DFT results

compound; space group; case; functional; remark; result
GaAu2Mg; No. 194; -; DFT-r2SCAN; -; "modulus of rigidity 40.4 GPa; E 108 GPa; Poisson ratio (ν) 0.33; mass density 11.2 g cm⁻³; bulk modulus 107 GPa; elastic anisotropy index Aᵁ 0.06"
Ir3RuLa2P4; No. 115; -; DFT-r2SCAN; -; "ratio of absorption cross-section to particle volume for a small sphere suspended in water at wavelengths of 400 to 700 nm 13 μm²/μm³; ratio of absorption cross-section to particle volume for a small sphere suspended in water at wavelengths of 700 to 1350 nm 6.7 μm²/μm³"
ThWO7Te; No. 14; -; DFT-r2SCAN; -; "modulus of rigidity 44.3 GPa; E 116 GPa; Poisson ratio (ν) 0.31; mass density 8.01 g cm⁻³; bulk modulus 99.8 GPa; elastic anisotropy index Aᵁ 0.37"
IrScS3; No. 148; -; DFT-r2SCAN; -; formation energy -1.25 eV per atom
VTl3S4; No. 217; conduction electrons; HSE06 with spin–orbit coupling; -; "maximum power factor per unit relaxation time (PF/τ) at room temperature 23 ×10¹⁰ W/(m K² s); maximum power factor per unit relaxation time (PF/τ) at 600 K 37 ×10¹⁰ W/(m K² s); maximum power factor per unit relaxation time (PF/τ) at 900 K 45 ×10¹⁰ W/(m K² s)"
UY2Cs2Se6; No. 12; -; r²SCAN+rVV10; -; "mh* along b 4.4 mₑ; hole effective mass along the a axis 11 mₑ"
ordered In0.2Ga0.8N; No. 8; at a pressure of 1.5 GPa; r²SCAN+rVV10; -; electron effective mass 0.14 mₑ
LaCu4Zn2; I4/mmm; -; DFT-PBEsol; -; ρ(300 K) 17.1 micro-ohm cm
GaAg2BaF8; No. 2; -; DFT-r2SCAN; -; "electron effective mass me* at 12° from the (001) normal 13 mₑ; effective electron mass at 20° to the [110] direction 24 mₑ"
Sn2PdMg2; No. 141; -; DFT-r2SCAN; -; "elastic stiffness C11 89.3 GPa; elastic stiffness C12 66.1 GPa; elastic stiffness C13 61.8 GPa; elastic stiffness C33 84.9 GPa; elastic stiffness C44 49.9 GPa; elastic stiffness C66 24.9 GPa"
GaZnLa6; No. 139; -; DFT-r2SCAN; -; "modulus of rigidity 20.8 GPa; E 51.9 GPa; Poisson ratio (ν) 0.25; mass density 6.17 g cm⁻³; bulk modulus 34.3 GPa; elastic anisotropy index Aᵁ 0.82"
Nb4Ta3; No. 139; -; MACE-MPA-0 (machine-learned potential); -; "G_Hill 14.33 GPa; Young's modulus E in the Hill approximation 41.81 GPa; C11 228.6 GPa; C12 142.1 GPa; C13 142.5 GPa; C33 233.2 GPa"
Ti2Ca3O7 (110); No. 36; terminated by O (out of CaO), with Ca (out of CaO) and O beneath; DFT-r2SCAN; -; surface energy per unit area 1.13 J/m2
Lu6FeSb2; P-62m; -; DFT-r2SCAN; -; "perceptual lightness L* 71; CIELAB red-green coordinate a* 2; colour coordinate b* 1; C* 2"
RuScY; No. 189; -; DFT-r2SCAN; -; incompressibility 95 GPa
AlV3Nb2; No. 166; -; HSE12s; -; "D(E) averaged from about 0.2 eV below to about 0.2 eV above EF 0.807 states/eV per atom; G_Hill 71.81 GPa; Young's modulus E in the Hill approximation 191.6 GPa; C11 273.1 GPa; C12 172.7 GPa; C13 124.7 GPa"
ScIn(AsO4)2; I-4m2; -; DFT-r2SCAN; -; "mean net atomic charge of Sc from Bader analysis 2.20 e; mean net atomic charge of In from Bader analysis 2.13 e; mean net atomic charge of As from Bader analysis 2.83 e; mean net atomic charge of O from Bader analysis -1.25 e"
Al5CoMn; No. 123; -; DFT-r2SCAN; -; average volume per atom 14.7 Å3/atom
InSe3; P1; F on Se's site, site 1a at 0.56 0.9 0.86; DFT-HSE06; -; "(+1/-1) level relative to the valence band maximum 0.69 eV; (+1/-1) level's depth below the conduction band minimum 0.71 eV"
AlCu; No. 131; -; optPBE-vdW; doubtful; D(E) averaged from about 0.2 eV below to about 0.2 eV above EF 0.283 states/eV per atom
film of SiO2(101) [I-42d] on rhombohedral RbPrSe2(10-14); -; -; r²SCAN+rVV10 with HSE06 band edges; 4f levels left out; "Ev(film) - Ev(substrate) -3.16 eV; Ec(film) - Ec(substrate) 2.15 eV"
Sc3O; No. 193; neutral carbon in an interstitial position (C_i), Sc-rich case, periodic cell with 24 atoms; DFT-HSE06; doubtful: it includes the strain energy of another functional's geometry; defect formation energy -1.37 eV
Pd3Mg2Y3 (023); No. 63; -; DFT-r2SCAN; -; workfunction 3.19 eV
Ba8Sr7PbO32; No. 1; -; DFT-r2SCAN; -; formation energy -1.98 eV per atom
Cu3Pt4Si; No. 139; -; DFT-r2SCAN; -; "Fermi-level DOS projected onto Pt 5d orbitals (per eV per Pt atom) 0.29; Fermi-level DOS projected onto Cu 3d orbitals (per eV per Cu atom) 0.19; Fermi-level DOS projected onto Si 3p orbitals (per eV per Si atom) 0.26"
KPrSe2O8; No. 14; -; DFT-r2SCAN; without LO-TO splitting; highest-frequency Γ mode without LO–TO splitting 974 cm-1
InBiSe3; No. 36; -; r²SCAN+rVV10; -; "shortest In–Se bond length 2.69 Å; shortest Bi–Se bond length 2.79 Å"
SnHfTe4; No. 156; iodine substitutional on tellurium (I_Te) (site 3 of 4), 1-in-16 replacement; PET-OMat-S (machine-learned potential); doubtful: it includes the strain energy of another functional's geometry; ΔE_sub -0.15 eV
KAlF4; P21/m; holes; HSE06 with spin–orbit coupling; The holes are so heavy that they may hop rather than move in bands, which the calculation assumes; "S at carrier concentration 1e+18 cm⁻³ and T = 300 K 804 uV/K; S at carrier concentration 1e+19 cm⁻³ and T = 300 K 606 uV/K; S at carrier concentration 1e+20 cm⁻³ and T = 300 K 407 uV/K; S at carrier concentration 1e+21 cm⁻³ and T = 300 K 209 uV/K"
Nb3Al2C; P4132; -; DFT-r2SCAN; -; "interband part of Im ε(ω) at a photon energy of 3 eV 17; interband part of Im ε(ω) at a photon energy of 5 eV 11"
SrIrPdGaSn; P4/nmm; -; DFT-r2SCAN; -; average volume per atom 21.0 Å3/atom
ordered CuIn0.5Al0.5Te2; No. 82; temperature: 300; DFT-PBEsol; -; "lattice thermal conductivity along the most conductive direction at room temperature from the Boltzmann transport equation with PBEsol 8.75 W m⁻¹ K⁻¹; average κL at room temperature without isotope scattering (PBEsol, phonon BTE) 8.58 W m⁻¹ K⁻¹; relative contribution of four-phonon processes to the scattering of heat-carrying modes at room temperature, from the Boltzmann transport equation with the PBEsol functional 18.4 %; PBEsol BTE phonon MFP at 50% thermal conductivity accumulation at room temperature 190.6 nm; κ_lat (a axis, 300 K, PBEsol BTE) 8.75 W m⁻¹ K⁻¹; κL along b at room temperature (BTE, PBEsol) 8.75 W m⁻¹ K⁻¹"